DFT results

Q: What does r²SCAN+rVV10 give for C15H14O3 (space group Pc)?
A: The E above hull is 237 meV/atom, the cohesive energy is 5.05 eV/atom and the density ρ is 1.44 g cm⁻³.

Task: estimate the r2SCAN result for ErMoO4Cl (space group C2/m) (remark: 4f levels left out).
Answer: E above hull 0.0 meV/atom and density ρ 5.11 g cm⁻³